melt-quenched amorphous Si-O-N (N/(N+O) = 0.56) was studied in r2SCAN+rVV10 (remark: a learned potential made the glass), where its average N Born effective charge Z* equals -2.25 e, its average O Born effective charge Z* equals -1.89 e and its average Si Born effective charge Z* equals 3.27 e.